Calculated properties

Task: estimate the r2SCAN meta-GGA result for Ga$_{3}$CuPd$_{12}$ [P4/mmm].
Answer: real part ε$_{1}$ of the complex permittivity for 633 nm light -8.3 and imaginary dielectric function ε$_{2}$(633 nm) 22

Task: estimate the r2SCAN meta-GGA result for Ba3P4O13 [P-1].
Answer: Bader partial charge averaged over Ba sites 1.71 e, Bader partial charge averaged over P sites 3.86 e and Bader partial charge averaged over O sites -1.58 e